{"formula": "C6H14N4O6Zn", "sg": "P-1, #2", "xc": "r2SCAN+rVV10", "electron mass (at 17° from c) [m_e]": 2.5, "electron mass (at 21° from the normal to the bc plane) [m_e]": 3.5, "electron mass (at 6° from the normal to the ac plane) [m_e]": 4.6}
{"formula": "As2Au2NaRb3", "sg": "Pm, #6", "xc": "r2SCAN+rVV10", "electron mass (along b) [m_e]": 0.17, "electron mass (along [10−1]) [m_e]": 0.61, "electron mass (at 2° from [101]) [m_e]": 0.79}
{"formula": "DyO8Rb3Ta2", "sg": "P-3m1, #164", "xc": "r2SCAN", "electron mass (in the ab plane) [m_e]": 0.47, "electron mass (along c) [m_e]": 0.58}
{"formula": "CrF5Mg", "sg": "C2/c, #15", "xc": "r2SCAN+U", "electron mass (along c) [m_e]": 0.92}
{"formula": "KNpCl6", "sg": "R-3", "xc": "r2SCAN+rVV10", "electron mass (in the ab plane) [m_e]": 11, "electron mass (along c) [m_e]": 6.7}
{"formula": "Ac2CeCs3Te6", "sg": "C2/m, #12", "xc": "r2SCAN+rVV10", "electron mass (along a) [m_e]": 22, "electron mass (along b) [m_e]": 22}
{"formula": "Ca2ZnAsP", "sg": "Cmc21", "xc": "r2SCAN", "electron mass (along a) [m_e]": 0.15, "electron mass (along c) [m_e]": 0.96, "electron mass (along b) [m_e]": 1.3}
{"formula": "Er7I12Ir", "sg": "R-3, #148", "xc": "r2SCAN+rVV10", "electron mass (in the ab plane) [m_e]": 4.5, "electron mass (along c) [m_e]": 1.1}
{"formula": "Cs3O6PmSb2", "sg": "P-3m1, #164", "xc": "r2SCAN", "electron mass (in the ab plane) [m_e]": 1.1, "electron mass (along c) [m_e]": 9.9}
{"formula": "Cl6Hg3PuS2", "sg": "C2/m, #12", "xc": "r2SCAN+rVV10", "electron mass (at 3° from a) [m_e]": 29}
{"formula": "C7H14NNaO9P2", "sg": "P-1", "xc": "r2SCAN+rVV10", "electron mass (along b) [m_e]": 5.6}
{"formula": "lithium nitridotungstate", "sg": "P4_2/nmc, #137", "xc": "r2SCAN", "electron mass (in the ab plane) [m_e]": 1.6, "electron mass (along c) [m_e]": 2.3}
{"formula": "C19H16N4O", "sg": "Cc, #9", "xc": "r2SCAN+rVV10", "electron mass (at 18° from the normal to the bc plane) [m_e]": 15, "electron mass (along b) [m_e]": 19}
{"formula": "AsCeLaO2", "sg": "I4mm, #107", "xc": "r2SCAN", "electron mass (in the ab plane) [m_e]": 13, "electron mass (along c) [m_e]": 14}
{"formula": "KPo2Y", "sg": "R-3m, #166", "xc": "r2SCAN+rVV10", "electron mass (in the ab plane) [m_e]": 0.42, "electron mass (along c) [m_e]": 0.80}
{"formula": "KMnNpTe3", "sg": "P21/m", "xc": "r2SCAN+rVV10", "electron mass (along b) [m_e]": 1.6, "electron mass (at 2° from c) [m_e]": 3.3}